First-principles data

Formula	Space group	Case	Functional	Result
KMgInAs2	C2/m	-	HSE06	theoretical least direct gap 1.29 eV; theoretical band gap with spin-orbit coupling 1.22 eV
SrNb2O6	P-31m	ε_biax = -2.4% in the (0001) plane	SevenNet-0 (machine-learned potential)	energy relative to the unstrained cell 11.65 meV/atom; mean in-plane stress, positive in tension -5.137 GPa
orthorhombic BeSiN2	Pna21	N on Si's site, in the growth that favours it most	r2SCAN with HSE06 band edges	formation energy with Fermi level in mid gap 8.20 eV
Sn4Bi2P	R-3m	-	r²SCAN	density of states within about 0.4 eV of the Fermi level 0.386 states/eV per atom
RhAs2	P21/c	-	r²SCAN	nearest neighbours (Rh–As) 2.42 Å; nearest neighbours (As–As) 2.46 Å
colquiriite-type LiSrAlF6	-	-	B3LYP	bulk modulus 61 GPa
Na2MnO3	C2/m	-	r2SCAN+U	volume 10.3 Å³ per atom
Cd2ScBiO6	R3	-	MACE-MPA-0 (machine-learned potential)	shear modulus (Hill average) 55.48 GPa; Young's modulus (Hill average) 147.0 GPa; elastic constant C11 235.7 GPa; elastic constant C12 123.6 GPa; elastic constant C13 97.57 GPa; elastic constant C33 172.6 GPa
c-In2O3	-	F–vacancy complex (F_{O}–v_{O})	HSE06	net spin moment (charge +3) 0 μB; net spin moment (charge +2) 1 μB; net spin moment (charge +1) 0 μB
Sr4FeSnO8	P4/mmm	-	HSE06	theoretical gap of one spin 2.49 eV
Y2Pd3Pt3	Pmmm	-	r²SCAN	unscreened plasma energy of free electrons 4.85 eV; least unscreened plasma energy over polarisations 4.45 eV; lowest plasmon 8.55 eV; sunlight absorbed by an opaque piece 47 %; daylight through a 10 nm film 14 %; width of hyperbolic range 0.00 eV
Sr2Au6GaSi	R-3m	-	r²SCAN	reflectance (450 nm) 50 %; reflectance (550 nm) 59 %; reflectance (633 nm) 64 %; reflectance (650 nm) 64 %
La8MgCo2	C2/m	-	r²SCAN	magnetic moment 0.07 μB per atom
Au3SiBi	Pmn21	-	r²SCAN	interband ε2 (3 eV) 14; interband ε2 (5 eV) 5.7
C9H9Br3	P-1	-	r2SCAN+rVV10	distance to the next valence band 0.00 eV
Mg3BeTe4	P-43m	-	HSE06	lowest optical phonon at the zone centre (negative if imaginary) 60.18 cm⁻¹
Cr8ZrMo7F48	R-3	-	r2SCAN+U	volume 13.1 Å³ per atom
TlInSeCl6	I-4	-2.4% uniaxial strain along [001], other dimensions held	r²SCAN	lowest optical phonon at the zone centre (negative if imaginary) 13.02 cm⁻¹; mean electronic relative permittivity 4.650; long-wavelength refractive index (mean over directions) 2.156
zinc-blende ZnTe(111)B on rhombohedral KErTe2(0001)	-	-	r2SCAN+rVV10	work of separation 0.723 J/m²; shortest distance across 2.64 Å; interface dipole 4.67 eV
MgAg4Bi	F-43m	-	r²SCAN	formation energy -0.01 eV per atom
SrLaRu2Ge2	P4mm	-	PET-OMAD-S (machine-learned potential)	formation energy -0.61 eV per atom
RaPo	Fm-3m	-	r²SCAN	formation energy -1.78 eV per atom
InSnSb2	R-3m	-	PBEsol	lowest optical phonon at the zone centre (negative if imaginary) 84.47 cm⁻¹
Nb3Si(PO4)6	R3	-	r²SCAN	magnetisation 0.025 T